We ran PET-MAD-S 1.6+D3(BJ) (machine-learned potential) on CsK2F3 [P-3m1] and found that its unit-cell volume is 126.0 Å³, its number of formula units Z is 1 and its volume per atom is 21.00 Å³.

We ran SevenNet-0 (machine-learned potential) on Ag5Au3Al6 [Amm2] and found that its unit cell volume is 472.7 Å³ and its number of atoms in the cell is 28.

We ran DFT (LDA) on MgZnSn4O10 [Amm2] and found that its unit cell volume is 417.7 Å³ and its number of formula units Z is 2.

We ran vdW-DF3-opt2 on KLiWO4 [I-4] and found that its unit-cell volume (Z = 2) is 233.7 Å³.

When cubic CsSnBr3 [Pm-3m] is calculated with WC, the unit cell volume is 191.2 Å³ and the number of atoms in the cell is 5.

When Hf2IrGe [Pmc2_1] is calculated with DFT (r2SCAN), the unit cell volume (Z = 2) is 147.8 Å³ and the volume per atom is 18.48 Å³.

When LiIn3Sb2Te2 [P-4m2] is calculated with r²SCAN+SOC, the volume of the conventional unit cell (Z = 1) is 274.1 Å³.

We ran DFT-PBE on SmZn3 [Pnma] and found that its cell volume V is 307.7 Å³ and its number of formula units Z is 4.